Computed values

Compound	Symmetry	Functional	Result
monoclinic Ag2Cu3InSn2	Pm	r²SCAN	volume of the conventional unit cell (Z = 1) 144.0 Å³; volume per atom 18.00 Å³
monoclinic Hf2Si3GeN8	Cm	GGA-PBEsol	volume of the conventional unit cell 290.2 Å³; number of atoms in the cell 28
monoclinic CrSn2F6	C2/c	r²SCAN+U+rVV10	volume of the conventional unit cell 526.0 Å³; number of atoms in the cell 36
antifluorite Li2Se	-	PET-OMat-S+D3(BJ) (machine-learned potential)	volume of the conventional unit cell 200.0 Å³; number of atoms in the cell 12
orthorhombic Co4Pd	Immm	EAM (force field)	volume of the conventional unit cell (10 atoms) 120.5 Å³; volume per atom 12.05 Å³
rhombohedral Al6Ge	R-3m	r²SCAN	volume of the conventional unit cell (hexagonal axes, 21 atoms) 341.7 Å³
trigonal TiCoNiSi6	P3m1	GGA-PBEsol	volume of the conventional unit cell (9 atoms) 124.7 Å³
trigonal Co5Cu4Ge2Sb	P3m1	PET-OMat-S (machine-learned potential)	volume of the conventional unit cell (Z = 1) 150.6 Å³
orthorhombic NdIrGeSi	Cmcm	r²SCAN	volume of the conventional unit cell (Z = 4) 310.7 Å³; volume per atom 19.42 Å³
BaMgSe2	P63/mmc	MACE-MPA-0 (machine-learned potential)	volume of the conventional unit cell (Z = 2) 225.7 Å³; volume per atom 28.22 Å³
hexagonal MgBe5N4	P63mc	HSE	volume of the conventional unit cell 143.4 Å³; number of formula units Z 2; volume per atom 7.170 Å³
hcp Co	P63/mmc	GGA-PBEsol	volume of the conventional unit cell 20.66 Å³; number of atoms in the cell 2; volume per atom 10.33 Å³
hexagonal La3CuSnSe7	P63	r²SCAN	volume of the conventional unit cell 640.5 Å³; number of formula units Z 2
tetragonal BeP	I4/mmm	r²SCAN	volume of the conventional unit cell 122.9 Å³; number of formula units Z 4; volume per atom 15.36 Å³
tetragonal Y2TiIr4P3	P-4m2	r²SCAN	volume of the conventional unit cell 164.5 Å³; number of formula units Z 1
hexagonal ThUOs2B6	P-6m2	GGA-PBE	volume of the conventional unit cell 118.3 Å³; number of atoms in the cell 10
SrHgO2	P63/mmc	HSE	volume of the conventional unit cell 163.0 Å³; number of formula units Z 2
tetragonal BaZn3Si	P4/nmm	r²SCAN+rVV10	volume of the conventional unit cell (10 atoms) 208.9 Å³; volume per atom 20.89 Å³
L21 MnCo2Sb	-	PET-OMat-S (machine-learned potential)	volume of the conventional unit cell 216.6 Å³; number of formula units Z 4
tetragonal ZrNbN2	P4/mmm	r²SCAN	volume of the conventional unit cell (Z = 1) 45.54 Å³
tetragonal CaGaN	P4/nmm	r²SCAN	volume of the conventional unit cell (6 atoms) 95.10 Å³
Pt2SSe3	Pm	HSE06+D3	volume of the conventional unit cell 243.2 Å³; number of formula units Z 2
NiIn2SnO6	P-6m2	PET-OMat-S (machine-learned potential)	volume of the conventional unit cell 130.5 Å³; number of formula units Z 1; volume per atom 13.05 Å³
trigonal Mn3Co6Ge2As	P-3m1	r²SCAN	volume of the conventional unit cell (12 atoms) 138.8 Å³
orthorhombic WFeAl2Si2	F222	r²SCAN	volume of the conventional unit cell (Z = 4) 315.6 Å³; volume per atom 13.15 Å³
rhombohedral ScAlF6	R-3	GGA-PBEsol	volume of the conventional unit cell (hexagonal axes, 24 atoms) 333.7 Å³
MoHgB	Imma	PBE0	volume of the conventional unit cell (12 atoms) 171.5 Å³
rhombohedral VMo2N3	R32	HSE	volume of the conventional unit cell (hexagonal axes) 168.3 Å³; number of formula units Z 3
trigonal NiRhF6	P312	r²SCAN+U	volume of the conventional unit cell (Z = 1) 91.68 Å³; volume per atom 11.46 Å³
triclinic LiGdAg15Al7B8O32	P1	r²SCAN	volume of the conventional unit cell (Z = 1) 696.3 Å³
Tl2ClI	Amm2	DFT-LDA	volume of the conventional unit cell 251.7 Å³; number of atoms in the cell 8
cubic Mo3Ag	Pm-3n	PET-OMat-S (machine-learned potential)	volume of the conventional unit cell (8 atoms) 128.2 Å³